Calculations on K4Nb2S11 (space group #29) with r2SCAN yield a cohesive energy E_coh of 3.93 eV per atom. Calculations on cubic barium zirconate with r2SCAN yield a cohesive energy E_coh of 6.83 eV per atom.